Computed values

* Ru3Si in P4/mmm: r2SCAN average partial charge on ruthenium by Bader partitioning -0.30 e, average partial charge on silicon by Bader partitioning 0.90 e